Calculated properties

Au3Rb3Sb2 (R-3m, no. 166) was studied in r2SCAN+rVV10, where its in-plane (ab) electron effective mass equals 0.23 m_e and its m_e* along c equals 1.4 m_e.